Simulation summary

C8H20AuF6N4P in C2/m, at 3 GPa
functional: rVV10
remark: doubtful
hole effective mass mh* harmonically averaged over directions: 2.659 m_0

ordered Zn₀.₄Cd₀.₆Se₀.₁S₀.₁Te₀.₈ in P1, triclinic, -1% isotropic strain within the (001) plane
functional: PBEsol
hole effective mass mh* harmonically averaged over directions: 0.160 m_0
strain energy per atom: 1.353 meV atom⁻¹
mean in-plane stress σ∥ (positive = tensile): -0.643 GPa

C10H8N2S2 in P21/c, at 6 GPa
functional: rVV10
hole effective mass mh* harmonically averaged over directions: 1.047 m_0

beta-BeO, -2% uniaxial deformation along [100]
functional: r2SCAN-L
hole effective mass mh* harmonically averaged over directions: 1.377 m_0
strain energy per atom: 2.700 meV atom⁻¹
tension-positive uniaxial stress: -5.540 GPa

BiAgFr₂Br₆ in Fm-3m, cubic
functional: r2SCAN+D3(BJ)-ATM
hole effective mass mh* harmonically averaged over directions: 0.387 m_0
highest Γ-point phonon frequency of the simulation cell: 176.2 cm-1

ordered Mo₀.₇₅W₀.₂₅O₃ in Cm, monoclinic, +3% isotropic strain within the (001) plane
functional: SOGGA11
remark: doubtful
hole effective mass mh* harmonically averaged over directions: 2.620 m_0

AlCu₂ScO₄ in P-3m1, trigonal
functional: r2SCAN+D3(BJ)-ATM
remark: doubtful
hole effective mass mh* harmonically averaged over directions: 2.260 m_0

ordered Al₂Sb₀.₅P₀.₅Bi in I-4, tetragonal
functional: PBEsol
hole effective mass mh* harmonically averaged over directions: 0.150 m_0